crystal	symmetry	system	functional	result
L12 ScGa3	Pm-3m	-0.75% biaxial strain in the (111) plane	PET-OMAD-S (machine-learned potential)	total energy per atom referenced to zero strain 0.772 meV per atom; mean in-plane stress σ∥ (positive = tensile) -1.000 GPa
Ta2NbN3	R32	+3.6% biaxial strain in the (0001) plane	PBEsol	total energy per atom referenced to zero strain 63.91 meV per atom; mean in-plane stress σ∥ (positive = tensile) 25.26 GPa
clausthalite (PbSe)	-	+1.2% strain applied along the [001] axis	PET-OMat-S (machine-learned potential)	total energy per atom referenced to zero strain 1.304 meV per atom; uniaxial normal stress (compression negative) 1.141 GPa
trigonal Mo7CrN8	P3m1	under biaxial strain of +2.4% in the (0001) plane	BLYP	total energy per atom referenced to zero strain 16.57 meV per atom; mean in-plane stress σ∥ (positive = tensile) 9.920 GPa
rock-salt SrS	-	+0.5% strain applied along the [001] axis	MACE-MPA-0 (machine-learned potential)	total energy per atom referenced to zero strain 0.217 meV per atom; uniaxial normal stress (compression negative) 0.491 GPa
ZnSe	-	uniaxial strain ∥ [001]: -2.4%, transverse dimensions constant	rev-vdW-DF2	total energy per atom referenced to zero strain 3.412 meV per atom; uniaxial normal stress (compression negative) -1.969 GPa
tetragonal CdZnS2	P-4m2	under biaxial strain of -2.4% in the (001) plane	PET-OMAD-S+D3(BJ) (machine-learned potential)	total energy per atom referenced to zero strain 5.164 meV per atom; mean in-plane stress σ∥ (positive = tensile) -1.664 GPa
cubic Mg3NF3	Pm-3m	under biaxial strain of +2.4% in the (111) plane	PBE	total energy per atom referenced to zero strain 9.391 meV per atom; mean in-plane stress σ∥ (positive = tensile) 5.366 GPa
tetragonal GeSiC2	P-4m2	+0.5% strain applied along the [001] axis	PET-MAD-S 1.6 (machine-learned potential)	total energy per atom referenced to zero strain 0.265 meV per atom; uniaxial normal stress (compression negative) 1.477 GPa
LiBaF3	Pm-3m	+2% uniaxial strain along [001]	PBEsol	total energy per atom referenced to zero strain 1.453 meV per atom; uniaxial normal stress (compression negative) 2.217 GPa
3R-CuAlO2	-	under biaxial strain of +0.5% in the (0001) plane	PBEsol	total energy per atom referenced to zero strain 0.322 meV per atom
L11 PtCu	R-3m	+4.5% strain applied along the [0001] axis	SevenNet-0 (machine-learned potential)	total energy per atom referenced to zero strain 17.86 meV per atom; uniaxial normal stress (compression negative) 8.380 GPa
rutile GeO2	P4_2/mnm	(001)-plane biaxial strain: +1%, cell clamped out of plane	r2SCAN	total energy per atom referenced to zero strain 2.689 meV per atom; mean in-plane stress σ∥ (positive = tensile) 5.114 GPa
orthorhombic Ba2ZnBi2	Ibam	under biaxial strain of +3% in the (010) plane	MACE-MPA-0 (machine-learned potential)	total energy per atom referenced to zero strain 11.82 meV per atom; mean in-plane stress σ∥ (positive = tensile) 1.511 GPa
trigonal ZnS	P3m1	(0001)-plane biaxial strain: -3.6%, cell clamped out of plane	MACE-MPA-0 (machine-learned potential)	total energy per atom referenced to zero strain 31.21 meV per atom; mean in-plane stress σ∥ (positive = tensile) -7.527 GPa
hcp Y	P63/mmc	+0.5% biaxial strain in the (0001) plane	PET-OMat-S (machine-learned potential)	total energy per atom referenced to zero strain 0.318 meV per atom; mean in-plane stress σ∥ (positive = tensile) 0.311 GPa